Li2Cd2W2O9 (space group P-3c1)
functional: HSEsol
net moment per formula unit: 0.00 μB

W5O12F6 (space group P1)
functional: r2SCAN+rVV10
total spin moment per formula unit: 0.00 μB

Ni2AsPO8 (space group Imm2)
functional: PBEsol+SOC
remark: another spin order may be lower
magnetic moment: 2.00 μB/formula unit

orthorhombic perovskite calcium hafnium oxide
functional: HSE
net magnetic moment: 0.00 μB per formula unit

Li13Mn17O40 (space group P-1)
functional: r2SCAN+U
remark: the magnetic order is undecided
total spin moment per formula unit: 38.00 μB

BeAl2SiN4 (space group Pmn21)
functional: r²SCAN
net magnetic moment: 0.00 μB/formula unit

potassium hexafluorotantalate(V) (space group Cmcm)
functional: GGA-PBE
magnetic moment per formula unit: 0.00 μB

Ca3GeN3 (space group R-3)
functional: r²SCAN
magnetic moment: 0.00 μB/formula unit

Fe3Ni2 (space group I4/mmm)
functional: r²SCAN
remark: the magnetic order is undecided
total magnetic moment per formula unit: 9.72 μB

Y2MnZnC (space group P4/mmm)
functional: LDA
magnetic moment: 0.00 μB/formula unit

CsAgBr2 (space group Cmcm)
functional: r²SCAN
magnetic moment per formula unit: 0.00 μB

LaRuSn (space group P4/nmm)
functional: r²SCAN
net moment: 0.00 μB per formula unit

Ba2TiMoS6 (space group P-3m1)
functional: r²SCAN
remark: another spin order may be lower
magnetic moment per formula unit: 0.77 μB

K2NiO2 (space group I4/mmm)
functional: GGA-PBEsol
remark: other calculations of this phase find no net moment
total spin moment per formula unit: 2.0 μB

potassium sulfocyanate (space group Cm)
functional: r²SCAN
total spin moment: 0.00 μB/formula unit

NaLiGeO3 (space group Cc)
functional: r²SCAN
net moment: 0.00 μB/formula unit